- rhombohedral LiLaCo26Ni14Al4B12 (R3m, No. 160): r2SCAN meta-GGA cell volume V (hexagonal axes) 1731 Å³, number of atoms in the cell 174, volume per atom 9.950 Å³
- hexagonal SrAg3Ga2 (P6/mmm, No. 191): r2SCAN meta-GGA unit cell volume (Z = 1) 125.1 Å³
- NiPtCu6 (P4/nmm): r2SCAN meta-GGA volume of the unit cell 189.8 Å³, number of formula units Z 2
- tetragonal Li2Ti2CoRhSi2 (P-4m2, No. 115): r2SCAN meta-GGA unit cell volume (8 atoms) 98.80 Å³, volume per atom 12.35 Å³
- rhombohedral PtHgF6 (R-3, No. 148): DFT (PBEsol) unit cell volume (hexagonal axes, Z = 3) 343.8 Å³
- trigonal NaY3C (P-3m1, No. 164): r2SCAN+rVV10 volume of the conventional unit cell 276.3 Å³, number of formula units Z 2
- MnFeGe2 (P6/mmm): r2SCAN meta-GGA volume of the conventional unit cell 178.6 Å³, number of formula units Z 3, volume per atom 14.88 Å³
- cubic LiRhAl2 (Fm-3m, No. 225): DFT (PBE) unit cell volume (16 atoms) 222.3 Å³
- monoclinic MnNi5 (P2/m, No. 10): DFT (PBEsol) unit-cell volume (6 atoms) 63.85 Å³
- ScPo (P63/mmc): DFT-LDA conventional cell volume (Z = 2) 106.1 Å³, volume per atom 26.52 Å³
- monoclinic NaCeP2Se6 (P21/c, No. 14): vdW-DF-cx volume of the conventional unit cell (40 atoms) 993.6 Å³
- Ba2SrZr3O9 (Pmm2): DFT (PBE) volume of the conventional unit cell 223.9 Å³, number of atoms in the cell 15